Calculated properties

DFT-r2SCAN predicts that Sc2MgPt4Zn (space group R-3m) has a unit cell volume (hexagonal axes) of 390.0 Å³, a number of atoms in the cell of 24 and a volume per atom of 16.25 Å³.

r²SCAN+D3(BJ) gives PtHgCl6 (space group #12) a unit cell volume (16 atoms) of 393.3 Å³.

r²SCAN+rVV10 predicts that SnTe5 (space group C2) has a unit cell volume of 385.0 Å³ and a number of formula units Z of 2.

PET-MAD-S 1.6 (machine-learned potential) gives Ga3InSb4 (space group #160) a unit cell volume (hexagonal axes) of 730.1 Å³ and a number of atoms in the cell of 24.

DFT-r2SCAN gives MgVRu2 (space group P4/mmm) a unit cell volume (4 atoms) of 56.30 Å³ and a volume per atom of 14.07 Å³.

DFT-PBE predicts that RuTiO3 (space group #161) has a unit cell volume (hexagonal axes) of 312.2 Å³ and a number of formula units Z of 6.

r²SCAN+D3(BJ) gives CdI2-type VI2 (space group P-3m1) a unit cell volume (3 atoms) of 96.92 Å³ and a volume per atom of 32.31 Å³.

DFT-r2SCAN gives InAu4Ag (space group #12) a unit cell volume (12 atoms) of 216.7 Å³.

DFT-r2SCAN predicts that Zn11Sc3 (space group #71) has a unit cell volume (Z = 2) of 447.7 Å³.

r²SCAN+rVV10 gives SnCo4Hf8Sb3 (space group #8) a unit cell volume (32 atoms) of 610.2 Å³.

SevenNet-l3i5 (machine-learned potential) gives Ag3Al (space group Fm-3m) a unit cell volume of 276.2 Å³, a number of formula units Z of 4 and a volume per atom of 17.26 Å³.

r²SCANh gives SnGa24Si7C8N24 (space group #8) a unit cell volume of 1425 Å³ and a number of formula units Z of 2.

DFT-r2SCAN predicts that CuGe2Te3 (space group Imm2) has a unit cell volume of 303.4 Å³, a number of formula units Z of 2 and a volume per atom of 25.28 Å³.

DFT-PBE gives Fe2SrAs2 (space group #139) (remark: doubtful) a unit cell volume (10 atoms) of 182.9 Å³.

HISS predicts that As3AlN4 (space group #160) (remark: doubtful: it relaxed to a cell whose proportions differ from the given one's by over 8%) has a unit cell volume (hexagonal axes) of 408.7 Å³ and a number of formula units Z of 3.

MACE-MPA-0+D3(BJ) (machine-learned potential) gives ZrTiPt2Si2 (space group P-4m2) a unit cell volume (6 atoms) of 105.7 Å³ and a volume per atom of 17.61 Å³.

DFT-r2SCAN gives Pd2Sr3 (space group #194) a unit cell volume (10 atoms) of 320.0 Å³.

r²SCAN+rVV10 gives Sr2PBr (space group #166) a unit cell volume (hexagonal axes, 12 atoms) of 376.0 Å³.

DFT-r2SCAN gives Nb4ScC5 (space group #87) a unit cell volume of 227.6 Å³ and a number of formula units Z of 2.

DFT-PBEsol gives Al2PtV (space group #123) a unit cell volume of 56.20 Å³ and a number of formula units Z of 1.

r²SCAN+rVV10 predicts that Sb4As2Te3 (space group #156) has a unit cell volume (Z = 1) of 263.5 Å³.

DFT-HSE06 gives In6P3SbAs2 (space group #8) a unit cell volume (Z = 2) of 672.8 Å³ and a volume per atom of 28.03 Å³.

r²SCAN+U predicts that Nb5Cr4O18 (space group #102) has a unit cell volume (54 atoms) of 593.5 Å³ and a volume per atom of 10.99 Å³.

r²SCAN+rVV10 predicts that Ga2Ni9Ge (space group #164) has a unit cell volume (12 atoms) of 131.4 Å³ and a volume per atom of 10.95 Å³.

DFT-PBE predicts that Ni2Fe (space group #139) has a unit cell volume (Z = 2) of 66.92 Å³.

r²SCAN+U predicts that BaNi(SeO3)2 (space group C2/c) has a unit cell volume of 642.4 Å³ and a number of atoms in the cell of 40.

DFT-r2SCAN gives scheelite LuLiF4 a unit cell volume of 274.3 Å³, a number of atoms in the cell of 24 and a volume per atom of 11.43 Å³.

PET-OMat-S+D3(BJ) (machine-learned potential) predicts that Al5Ga3As8 (space group #8) has a unit cell volume (32 atoms) of 730.7 Å³.

HSE03 predicts that Al3BN2P2 (space group #8) has a unit cell volume of 208.9 Å³ and a number of formula units Z of 2.

DFT-r2SCAN predicts that NaMgAlS3O12 (space group #161) has a unit cell volume (hexagonal axes, 108 atoms) of 1314 Å³.

BLYP predicts that anti-CdI2-type Ta2C has a unit cell volume of 43.17 Å³ and a number of atoms in the cell of 3.

DFT-PBE predicts that K2AuPCl6 (space group Fm-3m) has a unit cell volume of 1082 Å³, a number of atoms in the cell of 40 and a volume per atom of 27.05 Å³.